We ran r²SCAN on AlFe2Ni5 [I4/mmm] and found that its elastic stiffness C11 is 253 GPa, its elastic stiffness C12 is 163 GPa, its elastic stiffness C13 is 157 GPa, its elastic stiffness C33 is 276 GPa, its elastic stiffness C44 is 130 GPa and its elastic stiffness C66 is 137 GPa.

We ran r²SCAN on B2In2MgO6 [P-1] and found that its elastic stiffness C44 is 35.0 GPa, its elastic stiffness C55 is 27.2 GPa, its elastic stiffness C66 is 49.3 GPa, its elastic stiffness C14 is 15.3 GPa, its elastic stiffness C15 is -24.5 GPa and its elastic stiffness C16 is -10.9 GPa.

When C3Ga2Hf5 [R-3m] is calculated with r²SCAN, the elastic stiffness C11 is 346 GPa, the elastic stiffness C12 is 78.7 GPa, the elastic stiffness C13 is 79.6 GPa, the elastic stiffness C33 is 289 GPa, the elastic stiffness C44 is 114 GPa and the elastic stiffness C14 is 0.6 GPa.

We ran r²SCAN on CrMo4Si3 [I4/mcm] and found that its elastic stiffness C11 is 426 GPa, its elastic stiffness C12 is 163 GPa, its elastic stiffness C13 is 132 GPa, its elastic stiffness C33 is 390 GPa, its elastic stiffness C44 is 119 GPa and its elastic stiffness C66 is 148 GPa.

We ran r²SCAN on CoLa2NPt [P4/mmm] and found that its elastic stiffness C11 is 178 GPa, its elastic stiffness C12 is 77.6 GPa, its elastic stiffness C13 is 57.6 GPa, its elastic stiffness C33 is 271 GPa, its elastic stiffness C44 is 23.5 GPa and its elastic stiffness C66 is 46.1 GPa.

When AlBiO3 [Pcca] is calculated with r²SCAN, the elastic stiffness C11 is 200 GPa, the elastic stiffness C12 is 75.2 GPa, the elastic stiffness C13 is 43.1 GPa, the elastic stiffness C22 is 203 GPa, the elastic stiffness C23 is 86.5 GPa and the elastic stiffness C33 is 121 GPa.

We ran r2SCAN+U+rVV10 and HSE06 on CoW2Cl10 [Cc] and found that its elastic stiffness C11 is 35.9 GPa, its elastic stiffness C12 is 11.7 GPa, its elastic stiffness C13 is 5.7 GPa, its elastic stiffness C22 is 55.8 GPa, its elastic stiffness C23 is 6.6 GPa and its elastic stiffness C33 is 26.0 GPa.

When Hf2P4ScZr [P2/m] is calculated with r²SCAN, the elastic stiffness C44 is 114 GPa, the elastic stiffness C55 is 113 GPa, the elastic stiffness C66 is 84.7 GPa, the elastic stiffness C15 is -40.9 GPa, the elastic stiffness C25 is 40.7 GPa and the elastic stiffness C35 is -0.4 GPa.

We ran r²SCAN on Ba2CaN4W [Fddd] and found that its elastic stiffness C11 is 133 GPa, its elastic stiffness C12 is 50.0 GPa, its elastic stiffness C13 is 60.4 GPa, its elastic stiffness C22 is 161 GPa, its elastic stiffness C23 is 60.1 GPa and its elastic stiffness C33 is 120 GPa.

We ran r2SCAN+rVV10 on Sb3SrZn3 [R-3] and found that its elastic stiffness C15 is -7.2 GPa.

When In5Ir2Y4 [P2/m] is calculated with r²SCAN, the elastic stiffness C11 is 127 GPa, the elastic stiffness C12 is 47.2 GPa, the elastic stiffness C13 is 48.5 GPa, the elastic stiffness C22 is 86.2 GPa, the elastic stiffness C23 is 60.1 GPa and the elastic stiffness C33 is 119 GPa.

We ran r²SCAN on MgPd6Si4 [P-6m2] and found that its elastic stiffness C11 is 238 GPa, its elastic stiffness C12 is 119 GPa, its elastic stiffness C13 is 155 GPa, its elastic stiffness C33 is 168 GPa and its elastic stiffness C44 is 55.7 GPa.

When Na4ZrMo4O16 [I41/a] is calculated with r²SCAN, the elastic stiffness C11 is 87.0 GPa, the elastic stiffness C12 is 35.0 GPa, the elastic stiffness C13 is 42.1 GPa, the elastic stiffness C33 is 75.7 GPa, the elastic stiffness C44 is 22.5 GPa and the elastic stiffness C66 is 21.8 GPa.

We ran r2SCAN+rVV10 on C13H15NO3 [P-1] and found that its elastic stiffness C45 is 0.9 GPa, its elastic stiffness C46 is -2.7 GPa and its elastic stiffness C56 is -3.1 GPa.

We ran r²SCAN on Ir2Sr3Zn4 [C2/m] and found that its elastic stiffness C11 is 74.1 GPa, its elastic stiffness C12 is 36.7 GPa, its elastic stiffness C13 is 29.8 GPa, its elastic stiffness C22 is 81.8 GPa, its elastic stiffness C23 is 51.3 GPa and its elastic stiffness C33 is 73.7 GPa.

We ran r²SCAN on AsCaCo [P4/nmm] and found that its elastic stiffness C11 is 141 GPa, its elastic stiffness C12 is 24.7 GPa, its elastic stiffness C13 is 41.4 GPa, its elastic stiffness C33 is 98.3 GPa, its elastic stiffness C44 is 49.2 GPa and its elastic stiffness C66 is 59.9 GPa.